compound	symmetry	theory	400–700 nm absorption cross section per volume of a sphere in water in the small-particle limit [μm²/μm³]	700–1350 nm absorption cross section per volume of a sphere in water in the small-particle limit [μm²/μm³]
La4Ca2Sb3O2	I4/mmm	r2SCAN+rVV10	9.5	11
MgSr8	I4/mmm	DFT (r2SCAN)	68	7.5
Ca4NiGa3	Pmm2	DFT (r2SCAN)	29	6.5
AuPr2P2O	C2/m	DFT (r2SCAN)	8.8	2.8
Ga5CuY2	I4mm	DFT (r2SCAN)	11	3.1
AlAgBa	P21/c	DFT (r2SCAN)	26	5.9
IrLaAs2	Cmcm	DFT (r2SCAN)	15	7.2